HSE06+D3 gives Al$_{2}$BiSb (I-42d, #122) a calculated band-gap energy of 1.5 eV.
HSE predicts that AgCuSc$_{2}$Te$_{4}$ (P3m1, #156) has a calculated band-gap energy of 1.0 eV.
r²SCAN predicts that Pb$_{2}$TmSbO$_{6}$ (R-3, #148) (remark: 4f levels left out) has a calculated band-gap energy of 3.3 eV.
HSE predicts that Co$_{2}$RuSi$_{2}$ (I4/mmm, #139) (+2% biaxial strain in the (001) plane, other dimensions held) has a calculated band-gap energy of 0.0 eV.
GGA-PBEsol gives V$_{4}$LiCuC$_{2}$ (P-6m2, #187) (on the lattice of V4AuCuC2) a calculated band-gap energy of 0.0 eV.
GGA-PBEsol predicts that Pd$_{7}$In (I4/mmm, #139) (+1% uniaxial strain along [100]) has a calculated band-gap energy of 0.0 eV.
HSE gives Cs$_{2}$SrV$_{4}$O$_{12}$ (P4/mmm, #123) a calculated band-gap energy of 4.2 eV.
r²SCAN gives Hf$_{2}$Co$_{3}$Sn$_{2}$ (R3m, #160) a calculated band-gap energy of 0.0 eV.
DD-RSH-CAM gives LaTlSTe (R3m, #160) a calculated band-gap energy of 2.3 eV.
GGA-PBEsol predicts that BeZnS$_{2}$ (P3m1, #156) (-2% uniaxial strain along [1-100]) has a calculated band-gap energy of 2.7 eV.
HSE gives C$_{17}$H$_{16}$Br$_{2}$N$_{2}$ (P2$_{1}$, #4) a calculated band-gap energy of 4.3 eV.
HSE gives RbCu2I3 (Cmcm) a calculated band-gap energy of 3.6 eV.